* ReC in Pm-3m: DFT (r2SCAN) cell volume 69.42 Å³, number of atoms in the cell 6
* monoclinic O4 V1 W1 in Pc: DFT (PBE) conventional cell volume (12 atoms) 122.7 Å³
* ilmenite sodium niobate: AM05 unit cell volume (hexagonal axes, 30 atoms) 389.6 Å³
* ThFe5 in P6/mmm: DFT (r2SCAN) cell volume (Z = 1) 91.56 Å³
* hexagonal Hf1 Mo1 Si1 in P6̄2m: DFT (PBEsol) unit cell volume (9 atoms) 145.2 Å³, volume per atom 16.13 Å³
* rhombohedral Fe1 O6 Sc2 Sr1 in R3̄: DFT (PBEsol) unit cell volume (hexagonal axes, 30 atoms) 369.8 Å³
* monoclinic lithium dihydrogen phosphate in C2: r2SCAN+rVV10 unit cell volume 153.3 Å³, number of formula units Z 2
* BaMg2AgIn in I4mm: DFT-LDA unit cell volume (Z = 2) 262.3 Å³
* rhombohedral Au2 Cu1 In2 Sn1 in R3m: PET-MAD-S 1.6 (machine-learned potential) cell volume V (hexagonal axes) 393.7 Å³, number of atoms in the cell 18, volume per atom 21.87 Å³
* tetragonal C1 Cr1 N1 Zr1 in P4/mmm: DFT (PBEsol) (remark: not the ground state) cell volume V 43.23 Å³, number of formula units Z 1
* Sr2OsBiO6 in R-3: DFT-LDA unit cell volume (hexagonal axes, 30 atoms) 420.6 Å³, volume per atom 14.02 Å³
* LiGaGe-type lithium zinc antimonide: r2SCAN+rVV10 volume of the conventional unit cell (6 atoms) 120.1 Å³
* TaVN2 in Pmm2: PET-OMat-S (machine-learned potential) volume of the conventional unit cell 39.40 Å³, number of atoms in the cell 4
* monoclinic C₁₄H₁₂N₂O₃ in Cc: r2SCAN+rVV10 conventional cell volume (Z = 4) 1131 Å³
* TiNbO4 in I-4m2: MACE-MPA-0 (machine-learned potential) cell volume 150.1 Å³, number of formula units Z 2
* GeSnO4 in Cmmm: revPBE cell volume V (12 atoms) 135.4 Å³
* Co3GaAl2 in P4/mmm: DFT (r2SCAN) cell volume (Z = 1) 68.00 Å³
* post-perovskite manganese(III) oxide in Cmcm: SevenNet-0 (machine-learned potential) cell volume V 200.3 Å³, number of atoms in the cell 20, volume per atom 10.02 Å³
* rhombohedral B2 Nd1 O6 Sc1 in R3̄: DFT (r2SCAN) conventional cell volume (hexagonal axes, 30 atoms) 345.9 Å³, volume per atom 11.53 Å³
* rhombohedral S6 Si3 Sn1 in R3: DFT-LDA cell volume (hexagonal axes) 597.3 Å³, number of formula units Z 3, volume per atom 19.91 Å³
* rhombohedral Ag2 Nb1 O6 Sb1 in R3̄: DFT (r2SCAN) unit cell volume (hexagonal axes, Z = 3) 359.7 Å³, volume per atom 11.99 Å³
* BaAuTeF in Cmme: r2SCAN+rVV10 unit cell volume (Z = 4) 413.4 Å³
* hexagonal Al3 La1 Te6 in P6₄22: r2SCAN+rVV10 volume of the unit cell 2010 Å³, number of atoms in the cell 60
* rhombohedral Cr1 La2 O6 Zn1 in R3̄: DFT (PBEsol) volume of the unit cell (hexagonal axes, Z = 3) 350.1 Å³, volume per atom 11.67 Å³